First-principles data

Q: What does r2SCAN give for Ta$_{3}$NbCo$_{8}$ (space group Imm2, No. 44) (remark: doubtful)?
A: The unit cell volume is 618.3 Å³, the number of formula units Z is 4 and the volume per atom is 12.88 Å³.